Calculated properties

Formula & Space group & Case & Theory & Result \\
\hline
XA-type CoFe$_{2}$Si & - & (111) facet, terminated by a half-occupied layer of Fe over Fe and Co & r2SCAN meta-GGA & work function 3.9 eV \\
Sn2Sb2Se5 & P-3m1 & - & optB86b-vdW & magnetization M 0.0 μB/atom \\
NpCu$_{2}$CeO$_{2}$S$_{2}$ & P4mm, No. 99 & - & r2SCAN meta-GGA & 300 K effective density of valence-band states N$_{V}$ 1e+21 cm^-3; separation of the two highest valence bands in the VBM spin channel 0.17 eV; absolute energy difference between the majority- and minority-spin VBMs 1.34 eV \\
SnAu$_{2}$Tm$_{2}$ & P4$_{2}$/mnm, No. 136 & - & r2SCAN meta-GGA & stiffness matrix element C$_{11}$ 142 GPa; stiffness matrix element C$_{12}$ 86.2 GPa; stiffness matrix element C$_{13}$ 67.6 GPa; stiffness matrix element C$_{33}$ 132 GPa; stiffness matrix element C$_{44}$ 52.2 GPa; stiffness matrix element C$_{66}$ 47.9 GPa \\